Computed values

## V₄Mo₂O₁₃ (P1, triclinic)
r2SCAN+U results
modulus of rigidity (G): 49.2 GPa
elastic modulus (E): 119 GPa

## MgSc2Hf (P4/mmm)
HSE06 results
remark: without LO-TO splitting
maximum zone-center phonon frequency (no LO-TO splitting): 246 1/cm

## Cu₂MgAlSe₄ (I4̄2m, tetragonal)
r2SCAN results
Cu local moment: 0.15 μ_B
Se local moment: 0.04 μ_B

## melt-quenched amorphous B₃₅Ni₅₀W₁₅
r2SCAN results
remark: a learned potential made the glass; this method failed its lab check
total thermal conductivity at room temperature: 4.91 W/m·K
κe at room temperature: 4.27 W/m·K
κL(300 K): 0.64 W/m·K

## calcium indium oxide (I4/mmm, tetragonal)
rev-vdW-DF2 results
remark: doubtful: the cell is unstable against strain in DFT
c11: 231.3 GPa
c12: 39.08 GPa
c13: 82.14 GPa
c33: 323.4 GPa
c44: -9.37 GPa

## K3Nb3O6(BO3)2 (P31m), electrons
HSE06+SOC results
peak τ-scaled power factor σS²/τ at room temperature: 5.3 ×10¹⁰ W/(m K² s)
peak τ-scaled power factor σS²/τ at 600 K: 15 ×10¹⁰ W/(m K² s)
peak τ-scaled power factor σS²/τ at 900 K: 30 ×10¹⁰ W/(m K² s)

## AgSnCl₃(101̄0) (R3̄, rhombohedral), 4.1 Å slab
r2SCAN results
theoretical E_gap: 3.72 eV

## Ru₂SnP (Pmmn, orthorhombic)
r2SCAN results
avg. Bader vol. (Ru): 16.1 Å^3
avg. Bader vol. (Sn): 19.5 Å^3
avg. Bader vol. (P): 12.9 Å^3

## TlNdSe₂ (R3̄m, rhombohedral)
r2SCAN+rVV10 results
energy separation between the two highest valence bands: 1.03 eV

## α-aluminum(III) oxide (R3̄c, rhombohedral), aluminum-site gallium paired with interstitial hydrogen
r2SCAN results
(+/−) CTL above the VBM: 4.47 eV

## AgCuHgSiS4 (I-4), Cu vacancy, in the growth that favours it most
r2SCAN with HSE06 band edges results
formation energy (charge +1, Fermi level at VBM): 1.34 eV
formation energy (charge 0, Fermi level at VBM): 0.97 eV
formation energy (charge -1, Fermi level at VBM): 1.03 eV

## Ca₂Mg₃Al (R3̄m, rhombohedral)
r2SCAN results
unscreened plasma frequency: 4.73 eV
RMS Fermi velocity: 6.08 ×10⁵ m/s
product of resistivity and mean free path: 14.5 ×10⁻¹⁶ Ω m²
lowest plasma frequency ωp: 4.44 eV
ħω_p (max): 5.26 eV
ρλ product along the best axis: 12.3 ×10⁻¹⁶ Ω m²

## CsAuC₂ (P4/mmm, tetragonal)
r2SCAN results
energy separation between the two highest valence bands: 0.00 eV

## Co₃C₂ (P3̄m1, trigonal)
r2SCAN results
largest atomic magnetic moment: 1.97 μ_B
unsigned degree of spin polarisation at EF: 58 %

## BaPrAuS₃ (Cmcm, orthorhombic)
r2SCAN+rVV10 results
remark: 4f levels left out
theoretical Kane energy parameter of the lowest vertical band-to-band transition: 0.77 eV

## TbBi₂O₄Cl (P4/mmm, tetragonal), calculated at 300 K
r2SCAN results
a-axis lattice thermal conductivity of a single 100 nm grain: 7.0 W/m·K
single-grain lattice thermal conductivity κl (b axis, 100 nm grain): 7.0 W/m·K
intragrain lattice thermal conductivity along c for a grain size of 100 nm: 0.88 W/m·K

## Ni₆GaSi (Fm3̄m, cubic), double counting: fixed, bands: r2scan, kelvin: 600
r2SCAN+DMFT at 600 K with a fixed double counting results
remark: with mostly assumed scattering
electronic contribution to the thermal conductivity of the paramagnetic phase at 600 K (DMFT): 29.1 W/m·K

## film of Ar (111) (Fm3̄m) on GeSb₂Te₄ (0001) (R3̄m)
r2SCAN+rVV10 results
work of interfacial separation: 0.121 J m-2
d_min (film–substrate): 3.94 Å
interface dipole (ID): -0.0772 eV

## Ca₂CdI₆ (C2/m, monoclinic)
r2SCAN+rVV10 results
theoretical smallest direct band-gap energy Eg,dir: 2.88 eV
theoretical Eg (with SOC): 2.60 eV

## Cu₂InGaO₄ (P3̄m1, trigonal)
r2SCAN results
conduction-band Fröhlich electron–phonon coupling constant: 0.901
e⁻ polaron binding energy: 56 meV
polaron mass for electrons: 0.57 mₑ
hole Fröhlich parameter αh: 2.63
hole polaron binding energy: 170 meV
hole-polaron mass m_pol: 6.4 mₑ

## K2CaH3F (Immm)
r2SCAN results
electron effective mass along the a axis: 0.47 mₑ
effective mass of electrons along the crystallographic b axis: 1.0 mₑ
effective mass of electrons along the crystallographic c axis: 2.9 mₑ

## CaPdAgSn (F4̄3m, cubic)
r2SCAN results
partial DOS of Ca 3d states at EF per eV and Ca atom: 0.33
partial DOS of Pd 4d states at EF per eV and Pd atom: 0.27
partial DOS of Ag 4d states at EF per eV and Ag atom: 0.060
partial DOS of Sn 5s states at EF per eV and Sn atom: 0.040
partial DOS of Sn 5p states at EF per eV and Sn atom: 0.65

## TiZnAl₂ (P4/mmm, tetragonal)
r2SCAN results
main component Vzz of the EFG tensor at Ti: -0.08 ×10²¹ V/m²
ηQ(Ti): 0.00
Ti quadrupolar coupling constant CQ (absolute value): 0.496 MHz
highest nuclear quadrupole resonance frequency of titanium: 0.106 MHz
main component Vzz of the EFG tensor at Zn: 4.13 ×10²¹ V/m²
ηQ(Zn): 0.00

## CaYPdZn (Amm2, orthorhombic)
r2SCAN results
main component Vzz of the EFG tensor at Pd: 7.98 ×10²¹ V/m²
ηQ(Pd): 0.22
Pd quadrupolar coupling constant CQ (absolute value): 127 MHz
highest nuclear quadrupole resonance frequency of palladium: 37.9 MHz
main component Vzz of the EFG tensor at Zn: 4.65 ×10²¹ V/m²
ηQ(Zn): 0.81

## Ag₂MnTeO₆ (R3, rhombohedral)
r2SCAN+U results
first-order pressure coefficient of the electronic gap: -3.7 meV/GPa
theoretical bandgap volume deformation potential αV: 0.42 eV
theoretical volume deformation potential of the minimum direct band gap: 0.60 eV
logarithmic derivative of the magnetic moment with respect to volume: 0.29
bulk modulus B: 112 GPa

## YPt₂Sn (P2₁/m, monoclinic)
r2SCAN results
real part of the dielectric constant at a wavelength of 633 nm: -2.3
dielectric loss factor ε″ at 633 nm wavelength: 19

## Ag₅OF₅ (C2/m, monoclinic)
r2SCAN results
ΔHf: -0.99 eV atom⁻¹

## Ag3PTe4 (P-43m)
HSE06 results
theoretical E_gap: 0.00 eV

## tungsten(VI) oxytetrafluoride (I4, tetragonal)
r2SCAN and r2SCAN+rVV10 results
remark: signs depend on the cell's orientation
r33: 9.41 pm/V
r13: 1.64 pm/V
r51: 0.55 pm/V
r41: 0.03 pm/V

## UAsS (I4/mmm, tetragonal)
PBEsol results
DOS near EF (about ±0.4 eV): 1.713 states/eV per atom
degree of spin polarisation around EF: 69.08 %
max. atomic spin moment ms: 1.791 μ_B
lab value: UAsS (P4/nmm): ordered moment 1.14 μB (for U, neutron diffraction)

## Ca₆Bi₂AsP (P2₁/c, monoclinic), calcium-site lanthanum, 4e (0.25, 0.69, 0.05), under optimal growth conditions for forming this defect
r2SCAN+rVV10 with HSE06 band edges results
remark: further charges may be stable
formation energy (charge +1, Fermi level at VBM): -0.15 eV
formation energy (charge -1, Fermi level at VBM): 2.90 eV
formation energy (charge -2, Fermi level at VBM): 4.72 eV

## monoclinic Cu2GeS3 (Cc), -2% biaxial strain in the (100) plane
PBEsol results
remark: doubtful: the gap is so narrow that the bands may be inverted
conduction-band effective mass: 0.08 mₑ